FeSb3C8N8H20F24 [P1]; r2SCAN+rVV10; conventional cell volume (Z = 1): 665.6 Å³; volume per atom: 10.40 Å³
nickel dichromate [P-1]; r2SCAN+U; conventional cell volume (Z = 2): 328.0 Å³
lead(II) telluride [P6_3/mmc]; r2SCAN; conventional cell volume: 141.7 Å³; number of atoms in the cell: 4
NbCr4Ga [F-43m]; r2SCAN; conventional cell volume (Z = 4): 313.9 Å³
Cu2InAlS4 [I-42m]; PET-OMAD-S (machine-learned potential); conventional cell volume: 309.2 Å³; number of formula units Z: 2; volume per atom: 19.32 Å³
SnWO5 [Pmn2_1]; PBEsol; conventional cell volume: 199.6 Å³; number of formula units Z: 2; volume per atom: 14.26 Å³
Cs5LiSbAs [R3m]; PBEsol; conventional cell volume (hexagonal axes): 1003 Å³; number of formula units Z: 3; volume per atom: 41.79 Å³
Li2GeSSe2 [Imm2]; HSE06; conventional cell volume: 266.9 Å³; number of formula units Z: 2
K2LiRhCl6 [Fm-3m]; r2SCAN+rVV10; conventional cell volume (40 atoms): 911.6 Å³
SrCrS2 [P4/nmm]; PET-OMat-S (machine-learned potential); conventional cell volume: 183.5 Å³; number of formula units Z: 2
MoAg [Cmmm]; PBE; conventional cell volume (4 atoms): 65.76 Å³
TiTaSi4 [Amm2]; MACE-MPA-0 (machine-learned potential); conventional cell volume (Z = 2): 173.6 Å³
KMgBi [P4/nmm]; PET-MAD-S 1.6 (machine-learned potential); conventional cell volume (6 atoms): 200.8 Å³
MgTiCuZn [F-43m]; HSE06; conventional cell volume (Z = 4): 245.2 Å³
L12 Pt3Zn [Pm-3m]; rVV10; conventional cell volume: 62.22 Å³; number of formula units Z: 1
Mg2CdHg3O6 [R3]; PBEsol; conventional cell volume (hexagonal axes): 543.2 Å³; number of formula units Z: 3